We ran r2SCAN on monoclinic K₂CaPbF₆ in P2₁/c and found that its ΔE_hull is 20 meV/atom, its atomization energy per atom is 4.38 eV atom⁻¹, its mass density is 4.05 g cm⁻³ and its E_form (SOC) is -3.159 eV atom⁻¹.
We ran r2SCAN on monoclinic ScPuO₅ in C2/c and found that its ΔE_hull is 113 meV/atom, its atomization energy per atom is 5.87 eV atom⁻¹, its mass density is 6.29 g cm⁻³ and its E_form (SOC) is -2.892 eV atom⁻¹.
When CaPd(PO4)2 in P-3 is calculated with r2SCAN, the ΔE_hull is 61 meV/atom, the atomization energy per atom is 5.07 eV atom⁻¹ and the mass density is 4.07 g cm⁻³.
We ran r2SCAN on orthorhombic KGd₂AgS₄ in Cmcm and found that its ΔE_hull is 9 meV/atom, its atomization energy per atom is 4.78 eV atom⁻¹ and its mass density is 4.99 g cm⁻³.
When trigonal Cs₃KCu₂F₉ in P-3m1 is calculated with r2SCAN, the ΔE_hull is 43 meV/atom, the atomization energy per atom is 3.71 eV atom⁻¹ and the mass density is 4.90 g cm⁻³.
We ran r²SCAN+U on monoclinic Li₃Mn₃CrO₈ in C2/m and found that its ΔE_hull is 81 meV/atom and its mass density is 4.25 g cm⁻³.
We ran r²SCAN+rVV10 on triclinic C₁₀H₁₅Cl₂CrO in P-1 and found that its ΔE_hull is 129 meV/atom, its atomization energy per atom is 4.49 eV atom⁻¹ and its mass density is 1.60 g cm⁻³.
We ran r²SCAN+rVV10 on monoclinic Rb₂AsHCl₆ in Cm and found that its ΔE_hull is 13 meV/atom, its atomization energy per atom is 2.93 eV atom⁻¹ and its mass density is 2.93 g cm⁻³.